Crystal & Space group & Method & Remark & Total spin moment per formula unit [μB] \\
\hline
FeS$_4$Zn$_3$ & I$\bar{4}$2m, #121 & HSE & another spin order may be lower & 4.0 \\
BaCu$_4$P$_2$ & R$\bar{3}$m, #166 & r²SCAN & - & 0.00 \\
Ac$_2$BaO$_7$Sc$_2$ & I4/mmm, #139 & GGA-PBE & - & 0.00 \\
Fe$_2$O$_3$ & Ia$\bar{3}$, #206 & HSE & - & 0.00 \\
C40 TaSi2 & P6422 & HSE06+D3 & - & 0.00 \\
Ge$_5$Os$_3$Y$_2$ & C2/c, #15 & r²SCAN & - & 0.00 \\
Zr2TiMo5N3 & P4/mmm & r²SCAN & - & 0.00 \\
Pt8Cu5Al2 & I4/m & r²SCAN & - & 0.00 \\
Al$_4$Br$_4$STe$_3$ & P1, #1 & r2SCAN+rVV10 & - & 0.00 \\
La4SnSb2 & I-42d & r²SCAN & the magnetic order is undecided & 1.51 \\
HgIrY$_2$ & Fm$\bar{3}$m, #225 & GGA-PBE & - & 0.00 \\
NbSnZr & I4/mmm, #139 & r²SCAN & - & 0.00 \\
Ce$_4$O$_9$Th & I$\bar{4}$, #82 & r2SCAN+U & - & 2.00 \\
LiCoPtO$_4$ & Imma & r²SCAN & - & 0.00 \\
IrAlGe & P4mm & r²SCAN & - & 0.00 \\
CoLaN$_3$ & C2/m, #12 & r²SCAN & - & 0.00 \\
IrTa$_2$Ti & P4$_2$/mmc, #131 & r²SCAN & - & 0.00 \\
Cl$_9$Cs$_3$Fe$_2$ & P6$_3$/mmc, #194 & r2SCAN+U+rVV10 & - & 0.00 \\
Br$_3$INi$_2$ & P$\bar{3}$m1, #164 & r2SCAN+U+rVV10 & - & 0.00 \\
Hg$_5$SeTe$_4$ & R3m, #160 & r2SCAN+rVV10 & - & 0.00 \\
Ba$_2$O$_5$Sc$_2$ & Ima2, #46 & r²SCAN & - & 0.00 \\
LuHfIr2Ge & Imm2 & GGA-PBE & - & 0.00 \\
CoGe$_2$Ni$_2$Ti & P4mm, #99 & optB86b-vdW & another spin order may be lower & 1.86 \\
Co$_3$H$_2$K$_2$O$_{10}$V$_2$ & C2/m, #12 & r2SCAN+U & - & 0.00 \\
CoS$_4$ScV & C2, #5 & r2SCAN+rVV10 & - & 1.00 \\
CuMg$_{15}$O$_{32}$Si$_8$ & C2/m, #12 & r2SCAN0 & the magnetic order is undecided & 1.00 \\
RbSn2F5 & Fmm2 & r2SCAN+rVV10 & - & 0.00 \\
Mg2Sc2MoWO8 & C2/m & LC-ωPBE & not the ground state & 0.00 \\
B$_2$CoFe & Amm2, #38 & GGA-PBE & other calculations of this phase find no net moment & 0.79 \\
Pu$_2$S$_6$ScTl$_3$ & C2/m, #12 & r2SCAN+rVV10 & - & 0.00 \\
AgZnPdF6 & C2/c & r²SCAN & - & 0.00 \\
H$_5$O$_{10}$P$_3$ & P1, #1 & r2SCAN+rVV10 & - & 0.00 \\